Simulation summary

Task: estimate the r2SCAN+rVV10 result for rhombohedral Rb₄CeNp₃S₈ (rubidium cerium neptunium sulfide) in R3̄m.
Answer: magnetic moment 0.81 μB/atom

Task: estimate the r²SCAN result for trigonal Ti₂Mn₄Al₃ intermetallic in P3̄m1.
Answer: magnetic moment 0.00 μB/atom

Q: What does TM give for hexagonal Ni₁₀CuPd intermetallic in P6̄m2?
A: The magnetic moment is 0.58 μB/atom.

Task: estimate the r2SCAN+rVV10 result for monoclinic TlNpSnSe₃ (thallium neptunium tin selenide) in P2₁/m.
Answer: magnetic moment 0.67 μB/atom